Q: What does r²SCAN + SOC give for electrons as charge carriers in InSb2S4Cl (space group C2/m)?
A: The Seebeck coefficient at 300 K and a carrier concentration of 1e+18 cm⁻³ is -524 μV K⁻¹, the Seebeck coefficient at 300 K and a carrier concentration of 1e+19 cm⁻³ is -327 μV K⁻¹, the Seebeck coefficient at 300 K and a carrier concentration of 1e+20 cm⁻³ is -138 μV K⁻¹ and the Seebeck coefficient at 300 K and a carrier concentration of 1e+21 cm⁻³ is -22 μV K⁻¹.

Task: estimate the r²SCAN result for Ag6AlSn (space group P4/mmm).
Answer: unscreened Drude ħω_p 7.58 eV, minimum principal-axis bare plasma energy ħω_p,min 7.41 eV, Q_LSP (−ε′/ε″) at 633 nm 2.7, percentage of solar radiation absorbed by an opaque slab 19 %, daylight transmission at 10 nm thickness 41 % and hyperbolic spectral bandwidth Δ(ħω) 0.00 eV

Q: What does HSE give for AgFeV2O7 (space group P-1)?
A: The theoretical band gap is 2.7 eV.

Task: estimate the r²SCAN result for Ti4NiRu (space group P4/mmm).
Answer: CIE 1976 lightness 80, color coordinate a* -2, yellowness (b*) 2 and metric chroma C*_ab 3

Q: What does r²SCAN + SOC give for holes in Sr3LaP3 (space group P213)?
A: The Seebeck coefficient at 600 K and a carrier concentration of 1e+18 cm⁻³ is 576 μV K⁻¹, the Seebeck coefficient at 600 K and a carrier concentration of 1e+19 cm⁻³ is 380 μV K⁻¹, the Seebeck coefficient at 600 K and a carrier concentration of 1e+20 cm⁻³ is 196 μV K⁻¹ and the Seebeck coefficient at 600 K and a carrier concentration of 1e+21 cm⁻³ is 52 μV K⁻¹.

Q: What does HSE06 with r²SCAN's spin-orbit shift give for 1L-MgAl2S4/1L-HfNBr?
A: The theoretical E_g(HfNBr) is 2.972 eV and the theoretical E_g(MgAl2S4) is 3.018 eV.

Task: estimate the r²SCAN result for SrRhPtGa2 (space group I-4m2).
Answer: worst-axis resistivity scaling figure of merit ρ_0 × λ 20.7 ×10⁻¹⁶ Ω m²

Q: What does HSE06 + SOC give for free holes in TaPtAl (space group F-43m)?
A: The (S²σ/τ)_max at T = 300 K is 27 ×10¹⁰ W/(m K² s), the (S²σ/τ)_max at T = 600 K is 55 ×10¹⁰ W/(m K² s) and the (S²σ/τ)_max at T = 900 K is 81 ×10¹⁰ W/(m K² s).

Q: What does BEEF-vdW give for SrBi2PbO6 (space group R3)?
A: The hole effective mass (harmonic mean over directions) is 6.415 m_e and the median energy of optical transitions is 5.357 eV.

Q: What does MVS give for ordered In0.5Al0.5Se0.25S0.75 (space group Cm) (Cm site ordering, fraction of unlike pairs = 40%)?
A: The theoretical band gap is 0.4 eV.

Task: estimate the r²SCAN+rVV10 result for Zr8N5 (space group P-4m2).
Answer: bulk modulus 196 GPa

Task: estimate the r²SCAN result for Ti6MnIn2 (space group P-62m).
Answer: Drude plasma frequency 0.84 eV, Fermi velocity v_F (rms) 1.36 ×10⁵ m/s, interconnect figure of merit ρλ 103 ×10⁻¹⁶ Ω m², smallest principal plasma frequency 0.81 eV, largest principal value of ω_p 0.88 eV and ρλ along the most favorable axis 102 ×10⁻¹⁶ Ω m²

Q: What does r²SCAN give for TiCuGe (space group Pnma)?
A: The imaginary part of the interband dielectric function at 0.5 eV is 50, the imaginary part of the interband dielectric function at 0.75 eV is 23, the imaginary part of the interband dielectric function at 1 eV is 24, the imaginary part of the interband dielectric function at 1.25 eV is 29, the imaginary part of the interband dielectric function at 1.5 eV is 26 and the imaginary part of the interband dielectric function at 2 eV is 19.

Q: What does r²SCAN give for TlPb2SbO6 (space group C2/c)?
A: The electron occupation of the 6p subshell per lead atom is 0.9, the normalized first moment of the occupied Pb 6p projected density of states about the VBM is -2.86 eV, the electron occupation of the 5s subshell per antimony atom is 0.7, the normalized first moment of the occupied Sb 5s projected density of states about the VBM is -8.02 eV, the electron occupation of the 5p subshell per antimony atom is 1.1 and the normalized first moment of the occupied Sb 5p projected density of states about the VBM is -4.74 eV.

Task: estimate the r²SCAN result for Ca2PdPt2 (space group Immm).
Answer: shear modulus μ 35.6 GPa, elastic modulus 95.2 GPa, Poisson's coefficient ν 0.34, calculated density 9.18 g/cm^3, K 93.8 GPa and universal anisotropy index (5G_V/G_R + K_V/K_R − 6) 1.3

Task: estimate the LDA+U result for BeZn2Te3 (space group P3m1).
Answer: lowest zone-centre optic mode frequency (negative when imaginary) 40.52 cm-1

Task: estimate the GGA-PBEsol result for a neutral Al vacancy (next to 4 P) in Ga2Al2P3As (space group P3m1) (32-atom cell, from the pure elements).
Answer: ΔE_f 4.6 eV

Q: What does r²SCAN give for ordered In0.6Al0.4P (space group I-4m2) ((001)-plane biaxial strain: -1%)?
A: The lowest zone-centre optic mode frequency (negative when imaginary) is 57.98 cm-1, the mean electronic dielectric constant ε_∞ is 8.559 and the directionally averaged long-wavelength refractive index is 2.925.

Task: estimate the r²SCAN+rVV10 result for Cd2ZnSe2S (space group Cmc2_1) (at T = 300 K).
Answer: lattice thermal conductivity κ_L in the a direction 4.5 W/(m K), lattice contribution to the b-axis thermal conductivity 5.0 W/(m K) and lattice thermal conductivity along the c axis 5.0 W/(m K)

Q: What does r²SCAN give for TlCuF5 (space group C2/c)?
A: The ΔE to next VB (same spin) is 0.01 eV.

Q: What does r²SCAN give for Ti2Rh (space group Cmcm)?
A: The μ_0M is 0.071 T and the spin polarization ratio at the Fermi level is -11 %.

Q: What does r²SCAN give for CaNi5P2 (space group Immm) (remark: metallic, and in good metals electrons carry most of the heat)?
A: The B/G ratio is 2.02, the longitudinal wave speed c_L is 6.18 km/s, the transverse speed of sound is 3.38 km/s, the average sound speed v_avg is 3.77 km/s, the Θ_D is 479 K and the minimum lattice thermal conductivity κ_min is 1.3 W/(m K).

Q: What does r²SCAN+U give for Fe14O15 (space group P-1)?
A: The ΔE_hull is 29 meV atom⁻¹ and the calculated density is 5.65 g/cm^3.

Q: What does r²SCAN+U give for KMnPO3F3 (space group P2_1/c) (at T = 300 K)?
A: The median speed of heat-carrying phonons along the lowest-κ direction is 1.7 km/s and the median phonon lifetime (heat-carrying modes, minimum-κ direction) is 4.4 ps.

Task: estimate the r²SCAN+rVV10 result for Ba3Ge2N2 (space group P2_1/m).
Answer: elastic constant C44 25.1 GPa, elastic constant C55 25.7 GPa, elastic constant C66 15.0 GPa, elastic constant C15 -3.6 GPa, elastic constant C25 -2.5 GPa and elastic constant C35 -1.7 GPa

Task: estimate the r²SCAN+U result for Rb2CuCdF6 (space group Cmmm).
Answer: volume 15 Å3/atom

Task: estimate the r²SCAN result for Y2Pt3InGa4 (space group P-4m2).
Answer: worst-axis resistivity scaling figure of merit ρ_0 × λ 33.9 ×10⁻¹⁶ Ω m²

Task: estimate the r²SCAN+U result for MnInTeO6 (space group Pc).
Answer: average QTAIM charge of Mn 1.91 e, average QTAIM charge of In 2.05 e, average QTAIM charge of Te 3.44 e and average QTAIM charge of O -1.23 e

Q: What does r²SCAN give for Y3Zr3NbN8 (space group R-3m)?
A: The real dielectric function ε_1(633 nm) is 2.9 and the imaginary relative permittivity (2nk) at 633 nm is 0.89.

Q: What does HSE give for Rb2SrZn2Se4 (space group C2/m)?
A: The theoretical direct band gap is 2.73 eV and the theoretical E_g^SOC is 2.62 eV.

Q: What does r²SCAN give for a-Al0.52Si0.48O1.42N0.21 (remark: a learned potential made the glass)?
A: The formation energy per atom (ΔE_f) is -2.719 eV/atom.

Task: estimate the HSE result for MnPd2Ga (space group Fm-3m).
Answer: volume 15 Å3/atom